Calculated properties

r2SCAN predicts that orthorhombic Al₃PdSr [Cmcm, no. 63] has an interband ε2 (0.5 eV) of 55, an interband ε2 (0.75 eV) of 51, an interband ε2 (1 eV) of 41, an interband ε2 (1.25 eV) of 33, an interband ε2 (1.5 eV) of 24 and an interband ε2 (2 eV) of 16.
r2SCAN predicts that tetragonal SnCu₄Ca₂As₃ [P4̄m2, no. 115] has an interband ε2 (3 eV) of 14 and an interband ε2 (5 eV) of 6.6.
r2SCAN predicts that orthorhombic Ir₄BaGe₆ [Fmm2, no. 42] has an interband ε2 (3 eV) of 19 and an interband ε2 (5 eV) of 11.
r2SCAN gives cubic Au₄PdCa [F4̄3m, no. 216] an interband ε2 (0.5 eV) of 0.12, an interband ε2 (0.75 eV) of 17, an interband ε2 (1 eV) of 77, an interband ε2 (1.25 eV) of 53, an interband ε2 (1.5 eV) of 28 and an interband ε2 (2 eV) of 13.